Co3PtNi2 in P2/m
functional: hybrid DFT (HSE06)
theoretical bandgap energy: 0.00 eV

MnAlB in C2/m
functional: r2SCAN+rVV10
remark: doubtful: the gap is so narrow that the bands may be crossed or inverted
theoretical bandgap energy: 0.09 eV

Al3Pt2Rh in #123
functional: DFT-PBEsol
theoretical bandgap energy: 0.00 eV

Nb3Te in #129
functional: DFT (r2SCAN)
theoretical bandgap energy: 0.00 eV
measured: Nb3Te (A15, Pm-3n): band gap = 0 eV (a metal, no gap)